When Sn₂In₃Ni₅ [No. 63] is calculated with r2SCAN, the unscreened Drude ħω_p is 4.44 eV, the minimum unscreened ħω_p over polarizations is 3.43 eV, the position of the lowest plasmon resonance is 13.58 eV, the total solar absorptance of an opaque surface is 45 %, the T_lum (film thickness 10 nm) is 32 % and the width of the hyperbolic region is 0.00 eV. When NiMg₃La [No. 11] is calculated with r2SCAN, the unscreened Drude ħω_p is 3.11 eV, the minimum unscreened ħω_p over polarizations is 2.63 eV, the position of the lowest plasmon resonance is 11.05 eV, the negative of the ratio of the real to the imaginary part of the permittivity at 633 nm is 0.50, the total solar absorptance of an opaque surface is 34 % and the T_lum (film thickness 10 nm) is 23 %. We ran r2SCAN on AlRu₄Zr₅ [No. 123] and found that its unscreened Drude ħω_p is 2.53 eV, its minimum unscreened ħω_p over polarizations is 1.82 eV, its position of the lowest plasmon resonance is 13.94 eV, its total solar absorptance of an opaque surface is 43 %, its T_lum (film thickness 10 nm) is 19 % and its width of the hyperbolic region is 0.00 eV. We ran r2SCAN on AgScY₂O [No. 123] and found that its unscreened Drude ħω_p is 3.00 eV, its minimum unscreened ħω_p over polarizations is 2.93 eV, its position of the lowest plasmon resonance is 7.28 eV, its total solar absorptance of an opaque surface is 50 %, its T_lum (film thickness 10 nm) is 27 % and its width of the hyperbolic region is 0.00 eV. When IrAgTe₄ [No. 10] is calculated with r2SCAN+rVV10, the unscreened Drude ħω_p is 2.40 eV, the minimum unscreened ħω_p over polarizations is 1.40 eV, the position of the lowest plasmon resonance is 18.09 eV, the total solar absorptance of an opaque surface is 48 %, the T_lum (film thickness 10 nm) is 28 % and the width of the hyperbolic region is 0.00 eV. We ran r2SCAN on Mg2Au5Ge [Cmmm] and found that its unscreened Drude ħω_p is 6.93 eV, its minimum unscreened ħω_p over polarizations is 6.27 eV, its negative of the ratio of the real to the imaginary part of the permittivity at 633 nm is 1.3, its total solar absorptance of an opaque surface is 21 %, its T_lum (film thickness 10 nm) is 23 % and its width of the hyperbolic region is 0.00 eV. When Al₅Ru₆Nb [No. 65] is calculated with r2SCAN, the unscreened Drude ħω_p is 4.63 eV, the minimum unscreened ħω_p over polarizations is 4.32 eV, the position of the lowest plasmon resonance is 23.04 eV, the total solar absorptance of an opaque surface is 46 %, the T_lum (film thickness 10 nm) is 36 % and the width of the hyperbolic region is 0.00 eV. We ran r2SCAN on RuMnTa₂ [No. 123] and found that its unscreened Drude ħω_p is 5.01 eV, its minimum unscreened ħω_p over polarizations is 4.96 eV, its position of the lowest plasmon resonance is 23.08 eV, its total solar absorptance of an opaque surface is 44 %, its T_lum (film thickness 10 nm) is 13 % and its width of the hyperbolic region is 0.00 eV. When Zn₃Pd₂Sr₂ [No. 12] is calculated with r2SCAN, the unscreened Drude ħω_p is 4.32 eV, the minimum unscreened ħω_p over polarizations is 3.49 eV, the position of the lowest plasmon resonance is 7.56 eV, the negative of the ratio of the real to the imaginary part of the permittivity at 633 nm is 1.1, the total solar absorptance of an opaque surface is 34 % and the T_lum (film thickness 10 nm) is 47 %. We ran r2SCAN on PtCu₂Si [No. 44] and found that its unscreened Drude ħω_p is 5.89 eV, its minimum unscreened ħω_p over polarizations is 5.76 eV, its position of the lowest plasmon resonance is 18.29 eV, its negative of the ratio of the real to the imaginary part of the permittivity at 633 nm is 0.32, its total solar absorptance of an opaque surface is 38 % and its T_lum (film thickness 10 nm) is 26 %. We ran r2SCAN on Ag₂CaGe₂ [No. 129] and found that its unscreened Drude ħω_p is 5.14 eV, its minimum unscreened ħω_p over polarizations is 4.58 eV, its position of the lowest plasmon resonance is 12.84 eV, its negative of the ratio of the real to the imaginary part of the permittivity at 633 nm is 1.2, its total solar absorptance of an opaque surface is 33 % and its T_lum (film thickness 10 nm) is 53 %. We ran r2SCAN on Pt₉Ti₂Ge [No. 123] and found that its unscreened Drude ħω_p is 2.04 eV, its minimum unscreened ħω_p over polarizations is 1.80 eV, its total solar absorptance of an opaque surface is 40 %, its T_lum (film thickness 10 nm) is 9 %, its width of the hyperbolic region is 0.00 eV and its interband ε_2 averaged over 800–2500 nm is 40. We ran r2SCAN on Al₈Hf₃Sc [No. 156] and found that its unscreened Drude ħω_p is 2.73 eV, its minimum unscreened ħω_p over polarizations is 2.66 eV, its position of the lowest plasmon resonance is 16.44 eV, its total solar absorptance of an opaque surface is 41 %, its T_lum (film thickness 10 nm) is 16 % and its width of the hyperbolic region is 0.00 eV. We ran r2SCAN on Ag₂Mg₃Sr₂ [No. 12] and found that its unscreened Drude ħω_p is 4.55 eV, its minimum unscreened ħω_p over polarizations is 3.87 eV, its position of the lowest plasmon resonance is 8.67 eV, its negative of the ratio of the real to the imaginary part of the permittivity at 633 nm is 1.1, its total solar absorptance of an opaque surface is 26 % and its T_lum (film thickness 10 nm) is 39 %. We ran r2SCAN on Sn₂IrRuSr [No. 129] and found that its unscreened Drude ħω_p is 3.79 eV, its minimum unscreened ħω_p over polarizations is 2.42 eV, its position of the lowest plasmon resonance is 12.66 eV, its negative of the ratio of the real to the imaginary part of the permittivity at 633 nm is 0.37, its total solar absorptance of an opaque surface is 41 % and its T_lum (film thickness 10 nm) is 30 %. We ran r2SCAN on Al₅Ru₆As [No. 71] and found that its unscreened Drude ħω_p is 5.81 eV, its minimum unscreened ħω_p over polarizations is 5.09 eV, its total solar absorptance of an opaque surface is 41 %, its T_lum (film thickness 10 nm) is 47 % and its interband ε_2 averaged over 800–2500 nm is 11.